Calculations on TiWN2 (space group Pmmn) with DFT-r2SCAN yield a unit-cell volume (Z = 2) of 77.80 Å³ and a volume per atom of 9.725 Å³.
With DFT-PBE, we obtain for AlGa$_4$As$_3$Sb$_2$ (space group Cm) a unit-cell volume of 521.9 Å³ and a number of formula units Z of 2.
Calculations on Pt$_2$MnCuO$_7$ (space group P$\bar{1}$) with r2SCAN+U yield a unit-cell volume of 229.5 Å³ and a number of formula units Z of 2.
Calculations on Sn$_3$SrSe$_4$ (space group Cmmm) with DFT-HSE06 yield a unit-cell volume (Z = 2) of 456.4 Å³.
With r2SCAN+rVV10, we obtain for CsLuZnTe3 (space group Cmcm) a unit-cell volume (24 atoms) of 832.3 Å³.
Calculations on Ni3Sn-type La3Al (space group P63/mmc) with SevenNet-0 (machine-learned potential) yield a unit-cell volume of 246.8 Å³, a number of atoms in the cell of 8 and a volume per atom of 30.85 Å³.
With optB86b-vdW, we obtain for Al$_6$BeO$_{10}$ (space group P2$_1$/c) a unit-cell volume (136 atoms) of 1198 Å³ and a volume per atom of 8.810 Å³.
With r2SCAN+D3, we obtain for 1T-TiSe$_2$ (space group P$\bar{3}$m1) a unit-cell volume (Z = 1) of 65.46 Å³.
With r2SCAN+D3(BJ)-ATM, we obtain for CsNaLiF3 (space group I4mm) a unit-cell volume of 181.1 Å³ and a number of formula units Z of 2.
Calculations on ordered Cd$_{0.8}$Zn$_{0.2}$Se$_{0.2}$Te$_{0.8}$ (space group I$\bar{4}$m2) with PET-MAD-S 1.6 (machine-learned potential) yield a unit-cell volume (20 atoms) of 650.2 Å³.
Calculations on VTi$_3$N$_4$ (space group Pm$\bar{3}$m) with SevenNet-l3i5 (machine-learned potential) yield a unit-cell volume of 75.68 Å³ and a number of formula units Z of 1.
Calculations on In$_4$Mg$_2$Na (space group P4/mmm) with DFT-r2SCAN yield a unit-cell volume (7 atoms) of 188.2 Å³ and a volume per atom of 26.88 Å³.